monoclinic Ge2MoTe4 (C2/m) | DFT-PBEsol | conventional cell volume (Z = 2): 365.5 Å³